{"compound": "orthorhombic Mg13In3", "space_group": "Amm2", "method": "DFT-r2SCAN", "average Bader charge of In [e]": -1.89}
{"compound": "monoclinic KGaGeS4", "space_group": "P2_1", "method": "r2SCAN+rVV10", "average Bader charge of K [e]": 0.86, "average Bader charge of Ga [e]": 1.31, "average Bader charge of Ge [e]": 1.44, "average Bader charge of S [e]": -0.90}
{"compound": "monoclinic Sr3Ag2I8", "space_group": "C2/m", "method": "r2SCAN+rVV10", "average Bader charge of Ag [e]": 0.34, "average Bader charge of Sr [e]": 1.54, "average Bader charge of I [e]": -0.66}
{"compound": "CrPt2Cu", "space_group": "I4/mmm", "method": "DFT-r2SCAN", "average Bader charge of Cr [e]": 1.14, "average Bader charge of Pt [e]": -0.70, "average Bader charge of Cu [e]": 0.26}
{"compound": "Bi(BF4)3", "space_group": "P63/m", "method": "DFT-r2SCAN", "average Bader charge of Bi [e]": 2.43, "average Bader charge of B [e]": 2.52, "average Bader charge of F [e]": -0.83}
{"compound": "TiNb6Mo5", "space_group": "Cmmm", "method": "DFT-r2SCAN", "average Bader charge of Ti [e]": 0.98, "average Bader charge of Nb [e]": 0.42, "average Bader charge of Mo [e]": -0.69}
{"compound": "α-LiPrW2O8", "method": "DFT-r2SCAN", "average Bader charge of Li [e]": 0.91, "average Bader charge of Pr [e]": 2.36, "average Bader charge of W [e]": 3.08, "average Bader charge of O [e]": -1.18}
{"compound": "rhombohedral SrCa8Pd6", "space_group": "R-3", "method": "DFT-r2SCAN", "average Bader charge of Sr [e]": 1.23, "average Bader charge of Ca [e]": 1.28, "average Bader charge of Pd [e]": -1.91}
{"compound": "triclinic C24H26Br2Si2", "space_group": "P-1", "method": "r2SCAN+rVV10", "average Bader charge of Si [e]": 2.96, "average Bader charge of C [e]": -0.28, "average Bader charge of Br [e]": -0.10}
{"compound": "orthorhombic Ho2Co3Ga9", "space_group": "Cmcm", "method": "DFT-r2SCAN", "average Bader charge of Ho [e]": 1.48, "average Bader charge of Co [e]": -0.56, "average Bader charge of Ga [e]": -0.14}
{"compound": "monoclinic Ba3Sn2N2", "space_group": "P2_1/m", "method": "r2SCAN+rVV10", "average Bader charge of Ba [e]": 1.30, "average Bader charge of Sn [e]": -0.27, "average Bader charge of N [e]": -1.69}
{"compound": "monoclinic SrCoTeO6", "space_group": "C2", "method": "r2SCAN+U", "average Bader charge of Sr [e]": 1.72, "average Bader charge of Co [e]": 1.70, "average Bader charge of Te [e]": 3.40, "average Bader charge of O [e]": -1.14}
{"compound": "monoclinic C14H20N2O4", "space_group": "C2/c", "method": "r2SCAN+rVV10", "average Bader charge of C [e]": 0.39, "average Bader charge of H [e]": 0.11, "average Bader charge of O [e]": -1.22, "average Bader charge of N [e]": -1.31}
{"compound": "monoclinic K2Cd3F8", "space_group": "C2/m", "method": "DFT-r2SCAN", "average Bader charge of K [e]": 0.91, "average Bader charge of Cd [e]": 1.48, "average Bader charge of F [e]": -0.78}
{"compound": "hexagonal Ti3V2Si3", "space_group": "P6_3/mcm", "method": "DFT-r2SCAN", "average Bader charge of Ti [e]": 1.15, "average Bader charge of V [e]": 0.75, "average Bader charge of Si [e]": -1.65}
{"compound": "tetragonal NbCuGeSi", "space_group": "P4/nmm", "method": "DFT-r2SCAN", "average Bader charge of Nb [e]": 1.00, "average Bader charge of Cu [e]": -0.09, "average Bader charge of Ge [e]": -0.54, "average Bader charge of Si [e]": -0.36}
{"compound": "orthorhombic Ba2Au3Zn", "space_group": "Fmmm", "method": "DFT-r2SCAN", "average Bader charge of Ba [e]": 1.32, "average Bader charge of Au [e]": -0.89, "average Bader charge of Zn [e]": 0.03}
{"compound": "tetragonal V3Mn2Ru", "space_group": "P4/mmm", "method": "DFT-r2SCAN", "average Bader charge of V [e]": 0.76, "average Bader charge of Mn [e]": -0.52, "average Bader charge of Ru [e]": -1.24}
{"compound": "cubic ScIrPdAl", "space_group": "F-43m", "method": "DFT-r2SCAN", "average Bader charge of Sc [e]": 1.62, "average Bader charge of Ir [e]": -2.27, "average Bader charge of Pd [e]": -1.11, "average Bader charge of Al [e]": 1.76}
{"compound": "Hf2NiIr3Si4", "space_group": "P-4m2", "method": "DFT-r2SCAN", "average Bader charge of Hf [e]": 1.82, "average Bader charge of Ni [e]": -0.30, "average Bader charge of Ir [e]": -2.47, "average Bader charge of Si [e]": 1.02}
{"compound": "triclinic C7H5NOS", "space_group": "P-1", "method": "r2SCAN+rVV10", "average Bader charge of C [e]": 0.16, "average Bader charge of H [e]": 0.17, "average Bader charge of O [e]": -1.25, "average Bader charge of N [e]": -1.39, "average Bader charge of S [e]": 0.64}
{"compound": "triclinic C20H11ClN2O3", "space_group": "P-1", "method": "r2SCAN+rVV10", "average Bader charge of C [e]": 0.23, "average Bader charge of H [e]": 0.16, "average Bader charge of O [e]": -1.16, "average Bader charge of N [e]": -1.32, "average Bader charge of Cl [e]": -0.28}
{"compound": "monoclinic C11H9N3O2", "space_group": "P2_1", "method": "r2SCAN+rVV10", "average Bader charge of C [e]": 0.30, "average Bader charge of H [e]": 0.21, "average Bader charge of O [e]": -1.22, "average Bader charge of N [e]": -0.92}
{"compound": "AcZnPa2N5", "space_group": "I4/mcm", "method": "DFT-r2SCAN", "average Bader charge of Zn [e]": 1.00, "average Bader charge of Ac [e]": 2.09, "average Bader charge of Pa [e]": 2.50, "average Bader charge of N [e]": -1.62}